Formula  Symmetry  Method  Largest atomic moment [μB]  Magnetisation [T]  Size of the spin polarisation at Fermi level [%]  Lead of parallel spins over the best other order [meV per magnetic atom]
LiCa<sub>4</sub>As<sub>2</sub>Te  No. 140  PBE  0.04  0.05  47  15